DFT results

## BaYO2 (space group #166)
r2SCAN+rVV10 results
density: 6.43 g/cm³
cohesive energy: 6.17 eV/atom
states at Fermi level: 0.278 per eV per atom

## AlB2-type VB2 (space group #191)
r2SCAN results
density: 5.181 g/cm³
mean distance to the nearest neighbour: 1.912 Å
lattice constant a: 2.986 Å
lattice constant c: 3.013 Å
mean distance from V to its 12 nearest neighbours: 2.289 Å
experimental value: density 5 g/cm³ (given as specific gravity), a = 2.998, c = 3.057 Å (AlB2 type)

## AlMo4N5 (space group #8)
r2SCAN results
density: 8.04 g/cm³
energy above competing phases: 223 meV/atom
cohesive energy: 5.55 eV/atom
states at Fermi level: 0.16 per eV per atom

## ZrNI (space group #166)
optB86b-vdW results
density: 6.12 g/cm³
energy above competing phases: -116 meV/atom
experimental value: ZrNI (FeOCl type, Pmmn): density 5.31 g/cm³ (X-ray density, X-ray powder diffraction)

## amorphous zirconium tantalum niobium germanium oxide (Zr0.35Ta0.28Nb0.27Ge0.1O2.275)
r2SCAN+rVV10 results
remark: a learned potential made the glass
density: 5.723 g/cm³
Young's modulus: 99.376 GPa
mean coordination of the cations: 5.786
mean bond length: 2.015 Å
formation energy: -3.058 eV/atom

## Sc2Mg2Pt3 (space group #139)
r2SCAN results
density: 9.91 g/cm³
energy above competing phases: 17 meV/atom
cohesive energy: 5.13 eV/atom
states at Fermi level: 0.35 per eV per atom

## Ta2Al4C5 (space group #166)
r2SCAN results
density: 7.13 g/cm³
energy above competing phases: 44 meV/atom
cohesive energy: 6.56 eV/atom
states at Fermi level: 0.13 per eV per atom

## Pb4HgSe5 (space group #139)
r2SCAN results
density: 8.281 g/cm³
mean distance to the nearest neighbour: 2.906 Å
lattice constant a: 4.347 Å
lattice constant c: 30.22 Å
mean distance from the Se site to its 6 nearest neighbours: 3.057 Å

## Ca2NiAg (space group #12)
r2SCAN results
density: 3.99 g/cm³
energy above competing phases: 5 meV/atom
cohesive energy: 3.13 eV/atom
states at Fermi level: 0.62 per eV per atom

## MnV11N6H2 (space group #1)
PBEsol results
density: 6.34 g/cm³
energy above competing phases: 45 meV/atom
states at Fermi level: 0.67 per eV per atom

## periclase (MgO)
r2SCAN+rVV10 results
density: 3.65 g/cm³
energy above competing phases: -1591 meV/atom
cohesive energy: 5.37 eV/atom
experimental value: density 3.58 g/cm³ (magnesia), cohesive energy 1000 kJ/mol, or 5.182 eV per atom

## AgTlTe (space group #187)
r2SCAN results
density: 7.862 g/cm³
mean distance to the nearest neighbour: 3.040 Å
lattice constant a: 4.757 Å
lattice constant c: 4.740 Å
shortest distance from Ag to another atom: 2.747 Å

## a-In-Si-O (cation ratio In:Si = 90:10)
r2SCAN+rVV10 results
remark: a learned potential made the glass
density: 6.469 g/cm³
Young's modulus: 102.355 GPa
mean coordination of the cations: 5.446
mean bond length: 2.120 Å
formation energy: -1.914 eV/atom

## Pb2H2Cl4 (space group #14)
r2SCAN+rVV10 results
density: 4.508 g/cm³
mean distance to the nearest neighbour: 1.981 Å
lattice constant a: 8.925 Å
lattice constant b: 5.737 Å
β of the conventional cell: 118.1 °
mean distance from the Pb site to its first shell of neighbours: 2.464 Å

## wurtzite AlSb (space group P63mc)
r2SCAN+rVV10 results
density: 4.23 g/cm³
energy above competing phases: 7 meV/atom
cohesive energy: 3.50 eV/atom
experimental value: AlSb (F-43m): cohesive energy 3.6 eV per atom; AlSb (zincblende, F-43m): density 4.22 g/cm³

## Sr16Nb8PO24N7 (space group #10)
r2SCAN results
density: 5.14 g/cm³
energy above competing phases: 62 meV/atom
cohesive energy: 5.92 eV/atom